{"formula": "RbLiSe", "sg": "P4/nmm", "xc": "r2SCAN+rVV10", "cell volume V [Å³]": 155.9, "number of formula units Z": 2}
{"formula": "ordered Ba₀.₄₅Sr₀.₅₅O", "sg": "R-3m", "xc": "r2SCAN", "cell volume V (hexagonal axes, 120 atoms) [Å³]": 2275}
{"formula": "NbRh", "sg": "P4/mmm", "xc": "optB88-vdW", "cell volume V (Z = 1) [Å³]": 31.67}
{"formula": "RbKPtGe", "sg": "P3m1", "xc": "r2SCAN+rVV10", "cell volume V [Å³]": 134.5, "number of atoms in the cell": 4, "volume per atom [Å³]": 33.62}
{"formula": "BaSiAs₂", "sg": "I-42d", "xc": "r2SCAN", "cell volume V (Z = 4) [Å³]": 435.0}
{"formula": "VS₂I₂", "sg": "P-1", "xc": "r2SCAN+rVV10", "cell volume V [Å³]": 276.1, "number of atoms in the cell": 10}
{"formula": "CsTl₄Bi₃", "sg": "R-3m", "xc": "r2SCAN", "cell volume V (hexagonal axes, 48 atoms) [Å³]": 1819}
{"formula": "Sc₅Pd₄Au", "sg": "P4/mmm", "xc": "r2SCAN", "cell volume V (Z = 1) [Å³]": 181.9, "volume per atom [Å³]": 18.19}
{"formula": "ordered TiSi₀.₅Ge₁.₅", "sg": "Amm2", "xc": "HISS+SOC", "cell volume V (12 atoms) [Å³]": 182.2, "volume per atom [Å³]": 15.18}
{"formula": "Zr₂FePtSb₂", "sg": "I-42d", "xc": "MACE-MPA-0 (machine-learned potential)", "cell volume V [Å³]": 485.2, "number of atoms in the cell": 24, "volume per atom [Å³]": 20.22}
{"formula": "lanthanum niobate (LaNbO₄)", "sg": "I4₁/amd", "xc": "r2SCAN", "cell volume V (Z = 4) [Å³]": 396.3}
{"formula": "CaPdO₂", "sg": "P4/mmm", "xc": "PBEsol", "cell volume V (4 atoms) [Å³]": 50.06}
{"formula": "Fe₃Rh₂", "sg": "R-3m", "xc": "r2SCAN", "cell volume V (hexagonal axes) [Å³]": 196.3, "number of atoms in the cell": 15}
{"formula": "Sb₂TeI", "sg": "R-3m", "xc": "r2SCAN+rVV10", "cell volume V (hexagonal axes, Z = 6) [Å³]": 862.1, "volume per atom [Å³]": 35.92}
{"formula": "GaAl₅P₄Sb₂", "sg": "Cm", "xc": "PET-MAD-S 1.6 (machine-learned potential)", "cell volume V (24 atoms) [Å³]": 558.1}
{"formula": "RbMgBi", "sg": "P4/nmm", "xc": "PET-OMat-S (machine-learned potential)", "cell volume V (6 atoms) [Å³]": 223.2}